First-principles data

| formula | space group | theory | result |
|---|---|---|---|
| orthorhombic GaScSr2S5 | Cmc2_1, no. 36 | r2SCAN | volume of the conventional unit cell (36 atoms) 825.5 Å³ |
| TaHfCN | R3m | PET-OMAD-S (machine-learned potential) | volume of the conventional unit cell (hexagonal axes) 134.8 Å³; number of formula units Z 3 |
| C | Fd-3m | PBEsol | volume of the conventional unit cell (8 atoms) 44.78 Å³ |
| trigonal Cu2AgCsSe2 | P-31m, no. 162 | PBE | volume of the conventional unit cell (Z = 3) 593.8 Å³; volume per atom 32.99 Å³ |
| trigonal ZnCdSe2 | P3m1, no. 156 | PBEsol | volume of the conventional unit cell 202.3 Å³; number of formula units Z 2 |
| tetragonal PbGeO2 | P4/nmm, no. 129 | LDA | volume of the conventional unit cell 128.8 Å³; number of atoms in the cell 8 |
| monoclinic BiP2O6F | P2_1/c, no. 14 | r2SCAN+rVV10 | volume of the conventional unit cell (40 atoms) 536.4 Å³ |
| HfPt5Si | P4/mmm | PBEsol | volume of the conventional unit cell 109.1 Å³; number of formula units Z 1 |
| cubic AuSr2 | Fm-3m, no. 225 | PET-OMat-S (machine-learned potential) | volume of the conventional unit cell 458.9 Å³; number of atoms in the cell 12; volume per atom 38.24 Å³ |
| trigonal AlCaLiF6 | P-31c, no. 163 | r2SCAN+D4 | volume of the conventional unit cell (18 atoms) 206.3 Å³ |
| cubic NaI | Fm-3m, no. 225 | HSEsol | volume of the conventional unit cell 262.6 Å³; number of atoms in the cell 8 |
| triclinic C12H16Cl2AgN4O2 | P-1, no. 2 | HSE06+D3(BJ) | volume of the conventional unit cell 376.1 Å³; number of formula units Z 1; volume per atom 10.16 Å³ |
| tetragonal NiTiH | P4/mmm, no. 123 | r2SCAN | volume of the conventional unit cell 28.68 Å³; number of formula units Z 1 |
| rhombohedral TiYP2 | R-3m, no. 166 | HSE06 | volume of the conventional unit cell (hexagonal axes, Z = 3) 221.4 Å³ |
| tetragonal Ti2Ni2Sr4O11 | P4/mmm, no. 123 | r2SCAN | volume of the conventional unit cell 225.3 Å³; number of formula units Z 1; volume per atom 11.86 Å³ |
| MoRe3Os4 | Pmm2 | r2SCAN | volume of the conventional unit cell (8 atoms) 115.5 Å³ |